DFT results

Crystal  Symmetry  Functional  DOS near E_F (about ±0.2 eV) [states/eV per atom]
RbCd4P2Bi  #166  HSE06 hybrid DFT  0.039
La6Co2N  #12  BEEF-vdW  1.068